{"formula": "C₆H₄CdNO₅P", "sg": "P2₁/c", "xc": "r2SCAN+rVV10", "average Bader volume of N [Å³]": 13.8, "average Bader volume of H [Å³]": 4.6, "average Bader volume of Cd [Å³]": 14.7, "average Bader volume of C [Å³]": 9.8, "average Bader volume of P [Å³]": 3.3, "average Bader volume of O [Å³]": 16.4}
{"formula": "Y6Cu5Au", "sg": "Cmmm", "xc": "DFT-r2SCAN", "average Bader volume of Y [Å³]": 16.5, "average Bader volume of Cu [Å³]": 24.8, "average Bader volume of Au [Å³]": 31.3}
{"formula": "CH₁₀AlFN₂O₆P₂", "sg": "Cmcm", "xc": "r2SCAN+rVV10", "average Bader volume of F [Å³]": 13.5}
{"formula": "Tl5ICl8", "sg": "I-4", "xc": "r2SCAN+rVV10", "average Bader volume of Tl [Å³]": 31.1, "average Bader volume of I [Å³]": 27.0, "average Bader volume of Cl [Å³]": 29.3}
{"formula": "Zr6MnTe2", "sg": "P-62m", "xc": "DFT-r2SCAN", "average Bader volume of Zr [Å³]": 18.5, "average Bader volume of Mn [Å³]": 22.7, "average Bader volume of Te [Å³]": 30.4}
{"formula": "Ti₈ON₇", "sg": "Fm-3m", "xc": "DFT-r2SCAN", "average Bader volume of Ti [Å³]": 7.8, "average Bader volume of O [Å³]": 11.1, "average Bader volume of N [Å³]": 11.3}
{"formula": "La₄NiCu₃", "sg": "Pmm2", "xc": "DFT-r2SCAN", "average Bader volume of La [Å³]": 26.0, "average Bader volume of Ni [Å³]": 22.2, "average Bader volume of Cu [Å³]": 23.0}
{"formula": "KHS₂O₇", "sg": "P2₁/c", "xc": "DFT-r2SCAN", "average Bader volume of K [Å³]": 20.0, "average Bader volume of H [Å³]": 1.3, "average Bader volume of S [Å³]": 3.8, "average Bader volume of O [Å³]": 17.2}
{"formula": "AuSb₂Se", "sg": "C2/m", "xc": "DFT-r2SCAN", "average Bader volume of Au [Å³]": 24.2, "average Bader volume of Sb [Å³]": 23.5, "average Bader volume of Se [Å³]": 26.5}
{"formula": "Sr₂IrNbO₆", "sg": "Fm-3m", "xc": "DFT-r2SCAN", "average Bader volume of Sr [Å³]": 16.1, "average Bader volume of Ir [Å³]": 12.4, "average Bader volume of Nb [Å³]": 8.7, "average Bader volume of O [Å³]": 12.3}
{"formula": "Ca₂Ag₃Zn₄Al", "sg": "P-4m2", "xc": "DFT-r2SCAN", "average Bader volume of Ca [Å³]": 14.7, "average Bader volume of Ag [Å³]": 25.2, "average Bader volume of Zn [Å³]": 19.5, "average Bader volume of Al [Å³]": 15.9}
{"formula": "PtV2S6", "sg": "C2/m", "xc": "r2SCAN+rVV10", "average Bader volume of Pt [Å³]": 18.0, "average Bader volume of V [Å³]": 8.3, "average Bader volume of S [Å³]": 20.6}
{"formula": "C13H14CdCl2N2", "sg": "P2/c", "xc": "r2SCAN+rVV10", "average Bader volume of N [Å³]": 12.9, "average Bader volume of H [Å³]": 5.9, "average Bader volume of Cd [Å³]": 16.8, "average Bader volume of C [Å³]": 10.0, "average Bader volume of Cl [Å³]": 31.5}
{"formula": "VFe₄Co", "sg": "P4/mmm", "xc": "DFT-r2SCAN", "average Bader volume of V [Å³]": 10.2, "average Bader volume of Fe [Å³]": 12.2, "average Bader volume of Co [Å³]": 12.1}
{"formula": "Ba3Pd2Sb3", "sg": "Cmcm", "xc": "r2SCAN+rVV10", "average Bader volume of Ba [Å³]": 28.9, "average Bader volume of Pd [Å³]": 25.1, "average Bader volume of Sb [Å³]": 35.5}
{"formula": "Sc2Ta4Zn3C3", "sg": "C2/c", "xc": "DFT-r2SCAN", "average Bader volume of Sc [Å³]": 11.2, "average Bader volume of Ta [Å³]": 14.7, "average Bader volume of Zn [Å³]": 20.0, "average Bader volume of C [Å³]": 12.4}
{"formula": "CaAgBi₂", "sg": "P4/nmm", "xc": "r2SCAN+rVV10", "average Bader volume of Ca [Å³]": 14.7, "average Bader volume of Ag [Å³]": 22.6, "average Bader volume of Bi [Å³]": 34.7}
{"formula": "C₁₀H₁₁BrN₃O₃Re", "sg": "P-1", "xc": "r2SCAN+rVV10", "average Bader volume of Re [Å³]": 13.8, "average Bader volume of C [Å³]": 10.0, "average Bader volume of O [Å³]": 19.3, "average Bader volume of N [Å³]": 13.6, "average Bader volume of H [Å³]": 6.2, "average Bader volume of Br [Å³]": 38.3}
{"formula": "Ti₂GaSi₃", "sg": "Amm2", "xc": "DFT-r2SCAN", "average Bader volume of Ti [Å³]": 10.1, "average Bader volume of Ga [Å³]": 15.0, "average Bader volume of Si [Å³]": 17.4}
{"formula": "CdSnP₂ chalcopyrite", "xc": "r2SCAN+rVV10", "average Bader volume of Cd [Å³]": 21.8, "average Bader volume of Sn [Å³]": 22.3, "average Bader volume of P [Å³]": 28.4}
{"formula": "Y₅Sc₄In₄", "sg": "I4/m", "xc": "DFT-r2SCAN", "average Bader volume of Y [Å³]": 21.5, "average Bader volume of Sc [Å³]": 16.2, "average Bader volume of In [Å³]": 45.0}
{"formula": "Eu5Cr2O12", "sg": "C2/m", "xc": "DFT-r2SCAN", "average Bader volume of Eu [Å³]": 15.2, "average Bader volume of Cr [Å³]": 6.6, "average Bader volume of O [Å³]": 13.7}
{"formula": "CaBi2PtO6", "sg": "R3", "xc": "DFT-r2SCAN", "average Bader volume of Ca [Å³]": 11.1, "average Bader volume of Bi [Å³]": 19.4, "average Bader volume of Pt [Å³]": 12.8, "average Bader volume of O [Å³]": 13.2}
{"formula": "RbAgSe", "sg": "P6₃/mmc", "xc": "r2SCAN+rVV10", "average Bader volume of Rb [Å³]": 26.9, "average Bader volume of Ag [Å³]": 25.5, "average Bader volume of Se [Å³]": 34.1}